monoclinic Ba6Sb2AsS (P2_1/c, no. 14)
functional: r²SCAN+rVV10
theoretical band gap: 0.00 eV

monoclinic Au7In2SnBi2 (C2/m, no. 12)
functional: r²SCAN
reflectance (450 nm): 69 %
reflectance (550 nm): 75 %
reflectance (633 nm): 77 %
reflectance (650 nm): 78 %

rhombohedral CoBO3 (R-3c, no. 167), Al_B
functional: r²SCAN with HSE06 band edges
transition level above valence band (+1/0): 1.35 eV
transition level below conduction band (+1/0): 1.91 eV
transition level above valence band (0/-1): 2.05 eV
transition level below conduction band (0/-1): 1.22 eV

orthorhombic SrLaAuTe3 (Pnma, no. 62)
functional: r²SCAN+rVV10
electron mass (along b): 0.42 m_e
electron mass (along c): 1.2 m_e
electron mass (along a): 1.4 m_e

weberite-type Nd3NbO7 (Cmcm, no. 63)
functional: r²SCAN
hole mass (along b): 1.1 m_e
hole mass (along a): 2.4 m_e
hole mass (along c): 4.9 m_e

rhombohedral RbK2LaCl6 (R3, no. 146)
functional: r²SCAN+rVV10
energy above hull: 71 meV/atom
cohesive energy: 3.96 eV/atom
density: 2.45 g/cm³

HfSeS on PtTeSe
functional: r²SCAN+rVV10
binding energy: 14.3 meV/Å²
spacing: 3.34 Å
interface dipole: -0.0210 eV

Co2MnGe(100) on a Mg2NF(001) substrate
functional: r²SCAN+rVV10
shortest distance across: 1.92 Å
interface dipole: 1.81 eV

tetragonal V4MnRu3 (P4/mmm, no. 123)
functional: r²SCAN
volume: 13.3 Å³ per atom

monoclinic ZrO2 (P21/c), Sr on Zr's site next to a vacancy of O
functional: r²SCAN
remark: at or just beyond a band edge in HSE06
transition level above valence band (-2/-3): 4.41 eV

orthorhombic ordered Nb3W0.5Mo0.5 (Amm2, no. 38)
functional: r²SCAN
states at Fermi level with spin-orbit coupling: 1.03 per eV per atom

rhombohedral Zr2GaP (R-3m, no. 166)
functional: OFR2
volume: 19.0 Å³ per atom

podlesnoite (BaCa2(CO3)2F2), F_O, Wyckoff position 16h (0.2, 0.16, 0.13), at the chemical potential limit most favourable to the defect
functional: r²SCAN with HSE06 band edges
formation energy with Fermi level in mid gap: 2.33 eV

monoclinic ordered MgSnSb0.5P1.5 (C2, no. 5)
functional: r²SCAN+rVV10
density: 3.87 g/cm³
energy above competing phases: 55 meV/atom
cohesive energy: 3.33 eV/atom

orthorhombic NaNi4(PO4)3 (Pnnm, no. 58)
functional: HSE06
sizes of the largest moments within atomic spheres (Ni): 1.72 μB

monoclinic ordered PdBiTe0.5Se0.5 (P2_1, no. 4)
functional: SCAN
remark: doubtful: it includes the strain energy of another functional's geometry
energy of mixing from PdBiSe and PdBiTe in the P213 structure: 9.260 meV/atom

orthorhombic GaAlBAs3 (Imm2, no. 44), (100) slab, 7.5 Å slab
functional: HSE06
theoretical smallest direct gap: 1.420 eV

cubic Ba2MgRhO6 (Fm-3m, no. 225)
functional: r²SCAN
energy above hull: 0.0 meV/atom
cohesive energy: 5.02 eV/atom
density: 6.31 g/cm³

1L-PbI2/1L-ZrS2
functional: r²SCAN+rVV10
binding energy: 10.46 meV/Å²
spacing: 3.525 Å
interface dipole: -0.085 eV

tetragonal La2MnPt4Ga3 (P-4m2, no. 115)
functional: r²SCAN
largest spin moment within a sphere: 3.98 μB

rhombohedral Cu3NbTeSe3 (R3m, no. 160)
functional: r²SCAN
formation energy: -0.55 eV per atom

orthorhombic Si(NH3)2F4·2NH3 (Cmce, no. 64)
functional: r²SCAN+rVV10
electrons per atom (filled shells, Si 3p): 0.8
band centre from the valence band top (filled shells, Si 3p): -5.48 eV
electrons per atom (filled shells, N 2p): 4.3
band centre from the valence band top (filled shells, N 2p): -4.24 eV
electrons per atom (filled shells, H 1s): 0.5
band centre from the valence band top (filled shells, H 1s): -5.58 eV

monoclinic La15GdO24 (C2, no. 5)
functional: r²SCAN
field gradient Vzz (Gd): -10.6 ×10²¹ V/m²
field gradient's asymmetry (Gd): 0.14
quadrupole coupling size (Gd): 327 MHz
highest NQR line (Gd): 164 MHz

tetragonal ordered NaI0.8Cl0.2 (I4/mmm, no. 139)
functional: r²SCAN+rVV10 shifted to the HSE06 gap
onset of direct absorption at 1 per μm: 4.82 eV
theoretical onset above band gap: 0.04 eV
onset of direct absorption at 10 per μm: 5.90 eV
direct absorption at 589 nm: 0.00 per μm
efficiency of an ideal solar cell 0.5 μm thick by direct absorption: 0.0 %